First-principles data

Ba2O6SnY [Fm-3m, cubic]
functional: DFT (r2SCAN)
interband contribution to ε2 at 0.5 eV: 2.3
interband contribution to ε2 at 0.75 eV: 0.86
interband contribution to ε2 at 1 eV: 0.29
interband contribution to ε2 at 1.25 eV: 0.20
interband contribution to ε2 at 1.5 eV: 0.45
interband contribution to ε2 at 2 eV: 0.12

HoAu2In [Fm-3m]
functional: DFT (r2SCAN)
interband contribution to ε2 at 3 eV: 5.6
interband contribution to ε2 at 5 eV: 6.7

LaNi2Sr [Amm2, orthorhombic]
functional: DFT (r2SCAN)
interband contribution to ε2 at 3 eV: 12
interband contribution to ε2 at 5 eV: 4.3

Au6Bi5 [Cmmm]
functional: DFT (r2SCAN)
interband contribution to ε2 at 0.5 eV: 108
interband contribution to ε2 at 0.75 eV: 58
interband contribution to ε2 at 1 eV: 41
interband contribution to ε2 at 1.25 eV: 33
interband contribution to ε2 at 1.5 eV: 31
interband contribution to ε2 at 2 eV: 25

InPt9Ta2 [P4/mmm, tetragonal]
functional: DFT (r2SCAN)
interband contribution to ε2 at 0.5 eV: 22
interband contribution to ε2 at 0.75 eV: 21
interband contribution to ε2 at 1 eV: 25
interband contribution to ε2 at 1.25 eV: 39
interband contribution to ε2 at 1.5 eV: 34
interband contribution to ε2 at 2 eV: 30

La6Mg23Se [Fm-3m]
functional: DFT (r2SCAN)
interband contribution to ε2 at 0.5 eV: 59
interband contribution to ε2 at 0.75 eV: 72
interband contribution to ε2 at 1 eV: 55
interband contribution to ε2 at 1.25 eV: 40
interband contribution to ε2 at 1.5 eV: 35
interband contribution to ε2 at 2 eV: 18

MgSc5Zn4 [P4/mmm, tetragonal]
functional: DFT (r2SCAN)
interband contribution to ε2 at 3 eV: 9.9
interband contribution to ε2 at 5 eV: 7.7

Rh3AuAl4 [P4/mmm]
functional: DFT (r2SCAN)
interband contribution to ε2 at 3 eV: 8.9
interband contribution to ε2 at 5 eV: 5.3

C2GeNb4Zn [P-6m2, hexagonal]
functional: DFT (r2SCAN)
interband contribution to ε2 at 3 eV: 18
interband contribution to ε2 at 5 eV: 9.7

As2PPd8 [C2/m, monoclinic]
functional: DFT (r2SCAN)
interband contribution to ε2 at 0.5 eV: 54
interband contribution to ε2 at 0.75 eV: 39
interband contribution to ε2 at 1 eV: 34
interband contribution to ε2 at 1.25 eV: 28
interband contribution to ε2 at 1.5 eV: 25
interband contribution to ε2 at 2 eV: 19

Bi2MgO5 [Cmcm]
functional: DFT (r2SCAN)
interband contribution to ε2 at 0.5 eV: 7.2
interband contribution to ε2 at 0.75 eV: 1.9
interband contribution to ε2 at 1 eV: 0.62
interband contribution to ε2 at 1.25 eV: 0.32
interband contribution to ε2 at 1.5 eV: 0.14
interband contribution to ε2 at 2 eV: 0.02

CuIn4Pd15 [P4/mmm, tetragonal]
functional: DFT (r2SCAN)
interband contribution to ε2 at 3 eV: 9.8
interband contribution to ε2 at 5 eV: 5.5